{"formula": "CrZnAl₂", "sg": "No. 119", "xc": "r2SCAN meta-GGA", "net spin moment [Bohr magnetons per atom]": 0.00}
{"formula": "CeHf₃O₈", "sg": "No. 1", "xc": "r2SCAN meta-GGA", "Hf–O nearest-neighbor distance [Å]": 2.02, "Ce–O nearest-neighbor distance [Å]": 2.16}
{"formula": "non-crystalline AlN", "case": "fluorine dopant on a nitrogen site (FN), mean across sites, Fermi energy at the valence band edge, with molecular F₂ and molecular N₂ as reference states", "xc": "r2SCAN meta-GGA", "remark": "the same calculation in HSE06 failed its lab check in oxides; a learned potential made the glass", "formation energy for q = +2 [eV]": -4.33, "formation energy for q = +1 [eV]": -2.50, "formation energy for q = 0 [eV]": -0.83}
{"formula": "Hf₃TiSb₂P₂", "sg": "No. 156", "xc": "r2SCAN meta-GGA", "optical reflectivity R at 450 nm [%]": 43, "optical reflectivity R at 550 nm [%]": 44, "optical reflectivity R at 633 nm [%]": 45, "optical reflectivity R at 650 nm [%]": 46}